Calculated properties

1. ordered Zn0.5Cd0.5O (P4/mmm): GGA-PBEsol unit cell volume (4 atoms) 45.90 Å³
2. GaPbTlH6 (P3m1): PET-MAD-S 1.6 (machine-learned potential) unit cell volume 127.6 Å³, number of atoms in the cell 9
3. AlIrTcTa (P-43m): r²SCAN unit cell volume 238.3 Å³, number of formula units Z 4
4. Ga2SrS4 (Fddd): LAK unit cell volume 5452 Å³, number of atoms in the cell 224